Simulation summary

According to r2SCAN+rVV10, Br6 K1 Np1 Rb1 (P-31c) has a sizes of spin moments (with spin-orbit coupling, Np) of 2.82 μB and a net spin moment (with spin-orbit coupling) of 2.88 μB per formula unit.